Computed values

HSE06 hybrid DFT run on tetragonal InAl2P3 (space group I-4m2) finished: volume = 22.1 Å³/atom
r²SCAN+rVV10 run on orthorhombic Na2AuSb (space group Cmcm) finished: bulk over shear modulus = 1.85, longitudinal sound speed = 2.93 km/s, transverse sound speed = 1.64 km/s, mean sound speed = 1.83 km/s, Debye temperature = 186 K, minimum lattice thermal conductivity = 0.40 W/(m K)
r2SCAN meta-GGA run on Ho2NiAs2 (space group P63/mmc) finished: states at the Fermi level = 0.22 per eV per atom
r²SCAN+SOC run on Rb4MgCdPb2 (space group C2/m) finished: r2SCAN gap with the coupling = 0.21 eV
HSE06 hybrid DFT run on trigonal Ba2LaFe3O9 (space group P-3m1), (10-11) surface plane, outermost layer a half-occupied layer of FeO2, subsurface O, from the bulk band edges finished: surface electron affinity = 4.43 eV
r²SCAN+rVV10 run on monoclinic NiInTe4 (space group P2/m) finished: exfoliation energy = 33.8 meV/Å², exfoliation energy without the dispersion term = 16.8 meV/Å²
HSE06 hybrid DFT run on rhombohedral SiAsTe3 (space group R-3), Sb incorporated on the Te sublattice finished: transition level above valence band (0/-1) = 0.00 eV, transition level below conduction band (0/-1) = 1.03 eV
r²SCAN+rVV10 run on CsCuO(110) grown on MoSe2(0001) finished: work of separation = 0.279 J/m², shortest distance across = 3.67 Å, interface dipole = -2.28 eV
r²SCAN+rVV10 run on trigonal Cs3Ag2BaBr9 (space group P-3m1) finished: plasma frequency = 1.01 eV, rms Fermi velocity = 2.15 ×10⁵ m/s, resistivity times mean free path = 115 ×10⁻¹⁶ Ω m², lowest plasma frequency = 0.81 eV, highest plasma frequency = 1.10 eV, resistivity times mean free path along best axis = 104 ×10⁻¹⁶ Ω m²
r²SCAN+rVV10 run on cubic Ba4O3 (space group P-43m), at 300 K finished: lattice thermal conductivity = 6.1 W/(m K), isotopically pure lattice thermal conductivity = 6.1 W/(m K), lattice thermal conductivity in 100 nm grains = 3.9 W/(m K), lattice thermal diffusivity = 4.9 mm²/s, isochoric heat capacity = 1.24 MJ/(m³ K), heat capacity weighted anharmonic linewidth percent of frequency = 1.8
r²SCAN+SOC run on triclinic C16H20AuN4NaO4S6 (space group P-1) finished: valence spin splitting = 0.00 meV, valence spin splitting coefficient α = 0.00 eV Å, conduction spin splitting = 0.00 meV, conduction spin splitting coefficient α = 0.00 eV Å
r²SCAN+SOC run on orthorhombic BaLaAuTeSe2 (space group Cmcm), holes finished: Seebeck coefficient at 300 K (doping 1e+18 per cm³) = 489 μV/K, Seebeck coefficient at 300 K (doping 1e+19 per cm³) = 295 μV/K, Seebeck coefficient at 300 K (doping 1e+20 per cm³) = 127 μV/K, Seebeck coefficient at 300 K (doping 1e+21 per cm³) = 31 μV/K
r2SCAN meta-GGA run on Mo2NiPt (space group Pmm2) finished: net moment = 0.07 μB/atom
r2SCAN meta-GGA run on Y2ZrIn3 (space group P4/mmm) finished: Neel temperature = 158 K, mean field temperature = 297 K, Curie Weiss temperature = 283 K, magnon bandwidth = 767 meV, fastest magnon speed = 20 km/s
r2SCAN meta-GGA run on monoclinic LaYO2Se (space group P2_1/m) finished: bulk modulus = 83 GPa
r2SCAN meta-GGA run on rhombohedral Ge3C (space group R-3m), +2.4% biaxial strain in the (0001) plane, other dimensions held (remark: without LO-TO splitting) finished: top optical phonon = 631 cm-1
r2SCAN meta-GGA run on monoclinic PdAuZn4 (space group C2/m) finished: states at Fermi level with spin-orbit coupling = 0.36 per eV per atom
r2SCAN meta-GGA run on tetragonal BiAl2S4 (space group P4/nnc) finished: vibrational free energy (50 K) = 45 meV/atom, vibrational free energy (100 K) = 42 meV/atom, vibrational free energy (200 K) = 26 meV/atom, vibrational free energy (298 K) = 2 meV/atom, vibrational free energy (600 K) = -114 meV/atom, vibrational free energy (1000 K) = -326 meV/atom
r2SCAN meta-GGA run on cubic TiTcRhSn (space group F-43m) finished: interband ε2 (3 eV) = 30, interband ε2 (5 eV) = 9.0
MACE-MPA-0 (machine-learned potential) run on cubic Pt3Si (space group Pm-3m) finished: lowest optical phonon at the zone centre (negative if imaginary) = -113.7 cm⁻¹
r²SCAN with HSE06 band edges run on ZnAlON (space group Pmc21), Mg on Al's site (remark: further charges may be stable) finished: zero phonon line (electron capture at charge 0) = 2.45 eV, relaxation energy (electron capture at charge 0) = 0.59 eV, mean phonon energy (electron capture at charge 0) = 67 meV, lower bound on the Huang Rhys factor (electron capture at charge 0) = 8.7, classical barrier to nonradiative capture (electron capture at charge 0) = 1.46 eV, emission peak if radiative (electron capture at charge 0) = 1.86 eV
r²SCAN+rVV10 run on Ag(001) on Al2O3(11−20) (corundum structure) finished: spacing = 2.08 Å
r2SCAN meta-GGA run on monoclinic Zr2Cr4Ni3C3 (space group C2/c) finished: field gradient Vzz (Zr) = 3.62 ×10²¹ V/m², field gradient's asymmetry (Zr) = 0.62, quadrupole coupling size (Zr) = 15.4 MHz, highest NQR line (Zr) = 4.34 MHz
r²SCAN+rVV10 run on P4/nmm TaMoN(001) on Im-3m Ir3Ge7(100) finished: work of separation = 1.66 J/m², shortest distance across = 2.78 Å, contact potential = -1.98 eV
r2SCAN meta-GGA run on MgHf3N4 (space group C2/m) finished: energy of formation = -1.79 eV/atom
r²SCAN+rVV10 run on triclinic C15H13ClN2OS (space group P-1) finished: energy of formation = -0.07 eV/atom
r²SCAN+U shifted to the HSE06 gap run on rhombohedral Cs2MnZr3O8 (space group R3m) finished: refractive index at 589 nm (across c) = 1.91, refractive index at 589 nm (along c) = 1.78
HSE06+SOC run on monoclinic Bi2ZnO4 (space group C2/m), holes finished: highest power factor over relaxation time (with a coefficient of at least 100 microvolt per K, 300 K) = 4.3 ×10¹⁰ W/(m K² s)
r2SCAN meta-GGA run on tetragonal strontium hafnate (space group I4/mcm) (remark: has imaginary modes) finished: most imaginary phonon frequency = -74 cm-1, highest phonon frequency = 830 cm-1
r²SCAN with HSE06 band edges run on tetragonal ScGeSbO6 (space group P4_2nm), Tb incorporated on the Sc sublattice, in the growth that favours it most finished: formation energy with Fermi level at valence band top (charge 0) = 1.34 eV
BEEF-vdW run on AgTaCl6 (space group R-3), +0.75% biaxial strain in the (0001) plane finished: lowest optical phonon at the zone centre (negative if imaginary) = 27.24 cm⁻¹
r²SCAN+rVV10 with HSE06 band edges run on F-43m CdS(110) on R-3m Sr2NI(10-14) finished: valence offset (film less substrate) = -1.18 eV, conduction offset (film less substrate) = -1.87 eV